Calculated properties

Q: What does DFT (r2SCAN) give for As₃Ru₂Sb in Pm, monoclinic (remark: without LO-TO splitting)?
A: The highest optical phonon frequency at Γ is 297 1/cm.

Task: estimate the DFT (r2SCAN) result for Ca₂Cu₅Ga₄ in Fmmm, orthorhombic.
Answer: d_NN(Cu–Ga) 2.43 Å and d_NN(Ca–Ga) 3.05 Å